MgGaAlGe in Pm was studied in DFT (r2SCAN), where its field gradient Vzz (Ge) equals -12.3 ×10²¹ V/m², its field gradient's asymmetry (Ge) equals 0.55, its quadrupole coupling size (Ge) equals 58.2 MHz and its highest NQR line (Ge) equals 9.46 MHz. Zn2Mn(PO4)2 in P-1 was studied in r2SCAN+U, where its field gradient Vzz (Zn) equals -1.89 ×10²¹ V/m², its field gradient's asymmetry (Zn) equals 0.83, its quadrupole coupling size (Zn) equals 5.58 MHz, its highest NQR line (Zn) equals 1.52 MHz, its field gradient Vzz (Mn) equals 13.4 ×10²¹ V/m² and its field gradient's asymmetry (Mn) equals 0.38.